First-principles data

orthorhombic HoMnGe (space group Pnma) by r²SCAN -> energy above the ground-state hull 0.0 meV/atom, electronic DOS g(E_F) 0.82 per eV per atom, γ_bare 5.79 mJ/(mol K²), crystallographic density D_x 8.30 g/cc, net magnetic moment excluding 4f moments 0.00 μB per formula unit
triclinic Sc3CrMn8 (space group P1) by r²SCAN -> energy above the ground-state hull 58 meV/atom, E_coh 3.50 eV/atom, electronic DOS g(E_F) 0.69 per eV per atom, γ_bare 19.6 mJ/(mol K²), crystallographic density D_x 5.18 g/cc
FePd4Au5 (space group C2/m) by r²SCAN -> energy above the ground-state hull 52 meV/atom, E_coh 3.89 eV/atom, electronic DOS g(E_F) 0.53 per eV per atom, γ_bare 12.5 mJ/(mol K²), crystallographic density D_x 15.21 g/cc, formation enthalpy with spin-orbit coupling -0.082 eV/atom
orthorhombic ZnAlF5·2H2O (space group Imma) by r²SCAN -> constant-volume heat capacity at 50 K 34 J/(mol K), constant-volume heat capacity at 100 K 88 J/(mol K), constant-volume heat capacity at 200 K 169 J/(mol K), constant-volume heat capacity at 298 K 212 J/(mol K), constant-volume heat capacity at 600 K 261 J/(mol K), constant-volume heat capacity at 1000 K 282 J/(mol K)
Ba2Sr9Ca (space group P4/mmm) by r²SCAN -> energy above the ground-state hull 23 meV/atom, E_coh 1.85 eV/atom, electronic DOS g(E_F) 0.84 per eV per atom, γ_bare 23.9 mJ/(mol K²), crystallographic density D_x 2.64 g/cc
tetragonal RuPt3 (space group P4/mmm) by PBEsol+DMFT -> electronic heat capacity coefficient 13.216 mJ/(mol K²)
tetragonal CaRu4P3 (space group P4/mmm) by r²SCAN -> energy above the ground-state hull 67 meV/atom, E_coh 5.44 eV/atom, electronic DOS g(E_F) 0.66 per eV per atom, γ_bare 12.40 mJ/(mol K²), crystallographic density D_x 7.25 g/cc
tetragonal ZrTe4 (space group P4/mcc) by r²SCAN+rVV10 -> phonon contribution to the entropy (T = 50 K) 33.5 J/(mol K), phonon contribution to the entropy (T = 100 K) 89.0 J/(mol K), phonon contribution to the entropy (T = 200 K) 164.5 J/(mol K), phonon contribution to the entropy (T = 298 K) 212.0 J/(mol K), phonon contribution to the entropy (T = 600 K) 298.0 J/(mol K), phonon contribution to the entropy (T = 1000 K) 361.0 J/(mol K)